DFT results

| formula | space group | theory | result |
|---|---|---|---|
| RhCo | P-6m2 | PBEsol | unit cell volume 24.55 Å³; number of formula units Z 1 |
| orthorhombic MgCu₂Cl₄ | #39 | PBEsol | unit cell volume 605.1 Å³; number of atoms in the cell 28 |
| trigonal Ta₆Si₂O₁₁ | #164 | r²SCAN | unit cell volume 216.2 Å³; number of atoms in the cell 19; volume per atom 11.38 Å³ |
| HfTiN2 | R3m | PET-OMat-S (machine-learned potential) | unit cell volume (hexagonal axes) 161.8 Å³; number of formula units Z 3 |
| CaCd2ZnS4 | R3m | r²SCAN | unit cell volume (hexagonal axes) 603.4 Å³; number of formula units Z 3 |
| tetragonal NiRu₃ | #123 | r²SCAN | unit cell volume (4 atoms) 51.58 Å³ |
| orthorhombic CaSiN₂ (calcium silicon nitride) | #61 | HSE06 | unit cell volume (Z = 16) 769.3 Å³; volume per atom 12.02 Å³ |
| C4H12CuN2O6 | C2/c | rVV10 | unit cell volume (100 atoms) 816.8 Å³; volume per atom 8.168 Å³ |